Calculated properties

formula & space group & theory & result \\
\hline
palladium difluoride & P2_1/c, #14 & r2SCAN+rVV10 and r2SCAN & conduction-band Fröhlich electron–phonon coupling constant 0.579; polaron binding energy for electrons 36 meV; polaron-renormalized electron effective mass 2.0 m₀; average LO phonon energy 63 meV \\
PdIrSc2 & P4/mmm, #123 & r2SCAN & shortest Sc–Ir distance 2.81 Å; shortest Sc–Pd distance 2.81 Å \\
Al4MgS7 & Pmn2_1, #31 & r2SCAN + SOC & r2SCAN gap with SOC 3.58 eV \\
Na2Cs3I5 & Immm, #71 & r2SCAN+rVV10 & E_form -1.65 eV/atom \\